First-principles data

formula  symmetry  theory  Frohlich coupling (hole)  Frohlich coupling (electron)
GeHfTe4  Cmc2_1, No. 36  r2SCAN  0.28  0.25
Al7N8Sc  Cm, No. 8  r2SCAN  2.2  0.69